First-principles data

Task: estimate the DFT-r2SCAN result for InZr5Sc2 in Amm2.
Answer: (ρλ)_max (worst transport axis) 23.8 ×10⁻¹⁶ Ω m²

Q: What does r²SCAN+rVV10 give for La8As5P in I-4?
A: The closest La–P contact distance is 2.96 Å and the closest La–As contact distance is 3.02 Å.

Task: estimate the DFT-HSE06 result for SiO2 (silica) in Cmcm.
Answer: calculated electronic band gap 7.2 eV
In the lab, SiO2 (phase not stated) shows a band gap of 9.0 eV (300 K).

Task: estimate the MACE-MPA-0 (machine-learned potential) result for WVGeSi3 in P4mm.
Answer: lowest ω_opt(Γ) (< 0 if imaginary) 144.7 cm^-1

Task: estimate the DFT-r2SCAN result for Ga2ZnAu2Y in P-3m1.
Answer: main component Vzz of the EFG tensor at Y -1.84 ×10²¹ V/m², Y-site field-gradient asymmetry parameter 0.00, main component Vzz of the EFG tensor at Ga 7.17 ×10²¹ V/m², Ga-site field-gradient asymmetry parameter 0.00, unsigned quadrupole coupling constant (QCC) of Ga 29.7 MHz and highest pure quadrupole resonance frequency of gallium 14.8 MHz

Q: What does DFT-r2SCAN give for SrPt2P2 in P4/nmm?
A: The closest Pt–P contact distance is 2.42 Å and the closest Sr–P contact distance is 3.20 Å.

Q: What does DFT-HSE06 give for RbBr2 in I4/mmm?
A: The V/N is 44 Å³ per atom.

Q: What does r²SCANh give for cubic thoria?
A: The formation energy from the elements is -4.2 eV atom⁻¹.
Measurements on it find a formation enthalpy of -293.2 kcal/mol, or -4.238 eV/atom (face-centered cubic, 298 K).

Task: estimate the Boltzmann equation in r²SCAN result for Mg4Se3S in R3m.
Answer: κL,max/κL,min at 300 K (r2SCAN, BTE) 1.48, r2SCAN BTE phonon thermal conductivity κph in the direction of poorest heat conduction at 300 K 12.91 W/(m·K), r2SCAN average phonon linewidth-to-frequency ratio at 300 K 0.7 % and orientation-averaged phonon thermal conductivity at 300 K from r²SCAN Boltzmann transport calculations 17.07 W/(m·K)

Q: What does r²SCAN+rVV10 give for CaAsSe3 in P1?
A: The convex hull distance ΔE_hull is 107 meV per atom, the cohesive energy is 3.57 eV atom⁻¹ and the ρ is 4.44 g/cc.

Q: What does PET-MAD-S 1.6 (machine-learned potential) give for GaMo2B in P63/mmc (remark: without LO-TO splitting)?
A: The highest phonon wavenumber at q = 0 (without LO–TO splitting) is 685 cm^-1.

Q: What does r²SCAN+rVV10 give for ULi2At6 in P-31m?
A: The per-atom electron population of the occupied U(6d) states is 2.3, the occupied U 6d band centre relative to the VBM is -3.03 eV, the per-atom electron population of the occupied U(5f) states is 2.9, the occupied U 5f band centre relative to the VBM is -0.55 eV, the per-atom electron population of the occupied At(6p) states is 5.3 and the occupied At 6p band centre relative to the VBM is -1.78 eV.

Task: estimate the DFT-r2SCAN result for anti-cotunnite magnesium stannide.
Answer: per-atom electron population of the occupied Sn(5s) states 1.7, EF-referenced center of mass of the occupied Sn 5s partial DOS -7.64 eV, per-atom electron population of the occupied Sn(5p) states 4.4 and EF-referenced center of mass of the occupied Sn 5p partial DOS -2.44 eV

Task: estimate the DFT-r2SCAN result for InIrCe in P-62m.
Answer: plasma frequency 1.86 eV, vF,rms 1.58 ×10⁵ m/s, figure of merit ρ0λ 25.8 ×10⁻¹⁶ Ω m², lowest plasma frequency ωp 1.58 eV, max. plasma freq. 2.32 eV and figure of merit ρλ along the optimal transport axis 19.1 ×10⁻¹⁶ Ω m²

Task: estimate the r²SCAN+rVV10 with HSE06 band edges result for Cs2PtCl6(100) with a Ta2Se3(10-1) overlayer (remark: this method failed a lab check: a barrier's change between two metals on one substrate).
Answer: Schottky barrier to the conduction band 1.05 eV and Schottky barrier to the valence band 2.11 eV

Q: What does DFT-r2SCAN give for InSc4 in I4/m?
A: The bare conduction-electron plasma energy Ep is 2.25 eV, the energy of the lowest plasmon mode is 12.96 eV, the plasmonic figure of merit −ε′/ε″ at 633 nm is 0.20, the opaque-surface solar absorptance α_sol is 44 %, the visible light transmission (VLT) through a 10 nm film is 30 % and the hyperbolic window width is 0.00 eV.